First-principles data

- (11-24)-oriented AuLaSb surface (space group P6_3/mmc, hexagonal): r²SCAN surface energy 0.90 J/m2
- (101)-oriented Ni3CrHf4As4 surface (space group Pm, monoclinic): r²SCAN surface energy 1.58 J/m2
- (211)-oriented A15 AuTa3 surface, top layer Ta, then TaAu: r²SCAN surface energy 2.42 J/m2
- (110)-oriented Pt2MnSc surface (space group Pmmm, orthorhombic): r²SCAN surface energy 1.35 J/m2
- PaN (space group Fm-3m), (110) surface, ending in half a plane of PaN over PaN: r²SCAN surface energy 2.46 J/m2
- (100)-oriented Lu2BaS4 surface (space group Pnma, orthorhombic): r²SCAN surface energy 0.66 J/m2
- Ag3Zr2F14 (space group C2/m), (112) surface: r²SCAN (remark: may be polar) surface energy 0.44 J/m2
- (201)-oriented PtPd5Si surface (space group P4/mmm, tetragonal): r²SCAN surface energy 1.69 J/m2